Formula, Space group, Theory, Worst-axis ρ0λ [×10⁻¹⁶ Ω m²]
BaCoGa6, P4/mmm, r2SCAN meta-GGA, 30.1